Calculations on the 193Ir Mössbauer spectrum of Hf2Ir4ScZn in No. 166 with r2SCAN meta-GGA yield an average Mössbauer isomer shift (IS) referenced to iridium metal of 0.67 mm/s.
With r2SCAN meta-GGA, we obtain for the 193Ir Mössbauer spectrum of ScHf3Ir12 in P4/mmm an average Mössbauer isomer shift (IS) referenced to iridium metal of 0.57 mm/s.
Calculations on the 193Ir Mössbauer spectrum of Y6Ir5 in Immm with r2SCAN meta-GGA yield an average Mössbauer isomer shift (IS) referenced to iridium metal of 1.64 mm/s.
Calculations on the 193Ir Mössbauer spectrum of Ca2RuIr3Ga4 in P-4m2 with r2SCAN meta-GGA yield an average Mössbauer isomer shift (IS) referenced to iridium metal of 0.78 mm/s.
Calculations on the 193Ir Mössbauer spectrum of Zr2RhIr3Si4 in P-4m2 with r2SCAN meta-GGA yield an average Mössbauer isomer shift (IS) referenced to iridium metal of 0.97 mm/s.
Calculations on the 193Ir Mössbauer spectrum of Al2CrCuIr2V2 in No. 115 with r2SCAN meta-GGA yield an average Mössbauer isomer shift (IS) referenced to iridium metal of 1.15 mm/s.
Calculations on the 193Ir Mössbauer spectrum of Ir5Ru4 in No. 139 with r2SCAN meta-GGA yield an average Mössbauer isomer shift (IS) referenced to iridium metal of 0.55 mm/s.
With r2SCAN meta-GGA, we obtain for the 193Ir Mössbauer spectrum of CoIr5W2 in No. 38 an average Mössbauer isomer shift (IS) referenced to iridium metal of 0.62 mm/s.